Compound & Space group & Method & Pa 6d orbital occupancy per atom & Pa 5f orbital occupancy per atom & Occupied Pa 5f band centre relative to the VBM [eV] & Te 5s orbital occupancy per atom & Occupied Te 5s band centre relative to the VBM [eV] & Te 5p orbital occupancy per atom \\
\hline
Li$_3$PaTe$_4$ & No. 13 & r2SCAN+rVV10 & 2.9 & 1.7 & -0.97 & 1.7 & -10.14 & 4.6 \\